First-principles data

Ca2TeF2 in I4/mmm; r2SCAN meta-GGA; Fröhlich coupling constant α for electrons 3.83; Eb (electron polaron) 146 meV; average LO phonon energy 35 meV